1. RbK3Ag2As2 (Pm): r²SCAN+rVV10 VB1–VB2 splitting 0.23 eV
2. K7CaY2B15O30 (R32): r2SCAN VB1–VB2 splitting 0.02 eV
3. Rb3Ac3ZrO8 (R-3m): r2SCAN VB1–VB2 splitting 0.00 eV
4. Mg2VN3 (C2/c): r2SCAN VB1–VB2 splitting 0.74 eV
5. Ag3Sc(AsO4)2 (C2/m): r2SCAN VB1–VB2 splitting 0.53 eV
6. Ag2HgSnTe2S2 (C2): r²SCAN+rVV10 VB1–VB2 splitting 0.03 eV
7. MoO2(HPO4)·H2O (P2_1/m): r²SCAN+rVV10 VB1–VB2 splitting 0.19 eV
8. RbH2PO2 (Pnma): r2SCAN VB1–VB2 splitting 0.00 eV
9. Ba2GeS5 (Cm): r²SCAN+rVV10 VB1–VB2 splitting 0.33 eV
10. CsRhTe2 (R-3m): r²SCAN+rVV10 VB1–VB2 splitting 0.00 eV
11. SiO2 (I-4): r2SCAN VB1–VB2 splitting 0.09 eV
12. SrHgZnF6 (P-31c): r2SCAN VB1–VB2 splitting 0.00 eV
13. RbCuSb2Se4·H2O (Pnma): r2SCAN VB1–VB2 splitting 0.00 eV
14. Rb3PmEr2S6 (C2/m): r²SCAN+rVV10 VB1–VB2 splitting 0.00 eV
15. Na2AgAcCl6 (R3): r²SCAN+rVV10 VB1–VB2 splitting 0.00 eV
16. Na5AgS3 (C2/c): r2SCAN VB1–VB2 splitting 0.00 eV